monoclinic Sc4Ga3Si5 (space group #8); PET-OMAD-S (machine-learned potential); conventional cell volume 402.7 Å³; number of formula units Z 2; volume per atom 16.78 Å³
tetragonal FePt4 (space group #87); HSE; conventional cell volume 148.8 Å³; number of formula units Z 2
tetragonal MnCo3Ga4 (space group #123); r²SCAN; cell volume V (Z = 1) 97.52 Å³
tetragonal CeU2O6 (space group #139); r²SCAN+U; unit cell volume 245.2 Å³; number of formula units Z 2
orthorhombic LiV2O4 (space group #26); r²SCAN; volume of the unit cell 136.1 Å³; number of formula units Z 2; volume per atom 9.720 Å³
orthorhombic Cs2HgCl4 (space group #62); RPBE; volume of the conventional unit cell 1256 Å³; number of atoms in the cell 28
rhombohedral CaUO4; r²SCAN+U; unit cell volume (hexagonal axes, 18 atoms) 229.3 Å³
triclinic AgTaTe4 (space group #2); r²SCAN+rVV10; unit cell volume 317.8 Å³; number of formula units Z 2
orthorhombic Mg3ZnO4 (space group #47); r²SCAN; cell volume V 75.20 Å³; number of formula units Z 1; volume per atom 9.400 Å³
monoclinic WMo2AlN4 (space group #8); PET-OMat-S (machine-learned potential); volume of the unit cell 197.0 Å³; number of atoms in the cell 16
tetragonal LaBiSe2Cl2 (space group #99); PBE+D3(BJ); unit cell volume 149.1 Å³; number of atoms in the cell 6; volume per atom 24.85 Å³
triclinic Cs2Pb2O3 (space group #2); HSE; conventional cell volume 973.3 Å³; number of atoms in the cell 28
rhombohedral SrMgSSe (space group #160); B1WC; unit cell volume (hexagonal axes) 277.3 Å³; number of formula units Z 3
rhombohedral Nb3C2 (space group #167); r²SCAN; volume of the unit cell (hexagonal axes, 30 atoms) 390.4 Å³; volume per atom 13.01 Å³
cubic NbMnCoAl (space group #216); LDA; unit cell volume (16 atoms) 198.8 Å³; volume per atom 12.43 Å³
monoclinic Hf2TiN3 (space group #12); GGA-PBEsol; volume of the unit cell (Z = 4) 257.9 Å³
rhombohedral Sr4MoO6 (space group #167); r²SCAN; conventional cell volume (hexagonal axes) 997.9 Å³; number of atoms in the cell 66; volume per atom 15.12 Å³
rhombohedral ordered In0.625Al0.375As0.5Sb0.5 (space group #160); GGA-PBEsol; cell volume (hexagonal axes, 48 atoms) 1404 Å³
orthorhombic CsThBrCl3F (space group #62); r²SCAN+rVV10; conventional cell volume (28 atoms) 1015 Å³; volume per atom 36.26 Å³
monoclinic SbB3P3As (space group #8); PET-OMat-S (machine-learned potential); volume of the conventional unit cell (Z = 2) 271.8 Å³
triclinic CuWO4 (space group P-1); r²SCAN; unit-cell volume 133.6 Å³; number of formula units Z 2
K2TaAlO6 (space group I4/mmm); GGA-PBEsol; volume of the conventional unit cell 237.9 Å³; number of atoms in the cell 20
orthorhombic In2AlP2Sb (space group #44); r²SCAN; cell volume V (Z = 2) 321.0 Å³
monoclinic Mg4Pd3Cu (space group #12); MACE-MPA-0 (machine-learned potential); unit cell volume (Z = 2) 256.2 Å³